Computed values

tetragonal FeCo3P2 in P4mm, No. 99 by r²SCAN -> unit cell volume 65.94 Å³, number of atoms in the cell 6
orthorhombic TaPt2 in Immm, No. 71 by HSE06 -> unit cell volume (Z = 2) 94.13 Å³, volume per atom 15.69 Å³
tetragonal SrAl2SnSi in I4mm, No. 107 by PET-OMAD-S (machine-learned potential) (remark: doubtful: it relaxed to a cell whose proportions differ from the given one's by over 8%) -> unit cell volume 231.6 Å³, number of formula units Z 2
orthorhombic CaLaCo4Zn6 in Cmmm, No. 65 by r²SCAN -> unit cell volume (Z = 2) 383.0 Å³
wurtzite CdSe by r²SCAN+D3(BJ) -> unit cell volume 114.1 Å³, number of formula units Z 2
tetragonal AgHg2InSe4 in I-42m, No. 121 by MACE-MPA-0+D3(BJ) (machine-learned potential) -> unit cell volume (16 atoms) 460.6 Å³, volume per atom 28.79 Å³
tetragonal OsO2Cl2 in I4/mmm, No. 139 by r²SCAN+D3(BJ)-ATM -> unit cell volume 193.0 Å³, number of formula units Z 2
rhombohedral Bi2Br3Cl3 in R32, No. 155 by r²SCAN+rVV10 -> unit cell volume (hexagonal axes) 747.4 Å³, number of formula units Z 3
orthorhombic CGeSi4 in Imm2, No. 44 by PBEsol -> unit cell volume 199.8 Å³, number of formula units Z 2
monoclinic Ba2HfBiO6 in C2/m, No. 12 by SevenNet-l3i5 (machine-learned potential) -> unit cell volume (Z = 2) 320.5 Å³
orthorhombic AgAu2 in Immm, No. 71 by PET-OMAD-S (machine-learned potential) -> unit cell volume (6 atoms) 101.1 Å³
orthorhombic MoNi2Cu in Pmmn, No. 59 by r²SCAN -> unit cell volume (Z = 8) 381.1 Å³
triclinic Ag2Zn2AlGaS6 in P1, No. 1 by r²SCAN+D4 -> unit cell volume 246.2 Å³, number of formula units Z 1
tetragonal LiMgBN2 in I-4m2, No. 119 by r²SCAN+rVV10 -> unit cell volume 124.9 Å³, number of atoms in the cell 10
orthorhombic CuAu5In2 in Pmm2, No. 25 by MACE-MPA-0 (machine-learned potential) -> unit cell volume (Z = 1) 146.4 Å³
quartz (SiO2) in P3221, No. 154 by non-SCC DFTB (tight binding) -> unit cell volume (9 atoms) 110.7 Å³, volume per atom 12.30 Å³
triclinic K4WO5 in P-1, No. 2 by r²SCAN -> unit cell volume 1068 Å³, number of atoms in the cell 60, volume per atom 17.80 Å³
cubic ScIrPtSn in F-43m, No. 216 by r²SCAN -> unit cell volume 275.2 Å³, number of atoms in the cell 16, volume per atom 17.20 Å³
LiSiBO4 in I-4 by PBE -> unit cell volume 135.8 Å³, number of formula units Z 2
B2 YMg in Pm-3m, No. 221 by r²SCAN -> unit cell volume 55.62 Å³, number of atoms in the cell 2
hexagonal LuAgO2 in P63/mmc, No. 194 by r²SCAN -> unit cell volume (8 atoms) 125.6 Å³, volume per atom 15.70 Å³
monoclinic Y6CSe3S2 in C2/m, No. 12 by PBEsol -> unit cell volume 503.0 Å³, number of formula units Z 2
cubic Zr3Zn3N in Fd-3m, No. 227 by r²SCAN -> unit cell volume (Z = 16) 1763 Å³, volume per atom 15.74 Å³
tetragonal Li4MoO5 in I4, No. 79 by r²SCAN+rVV10 -> unit cell volume 174.2 Å³, number of atoms in the cell 20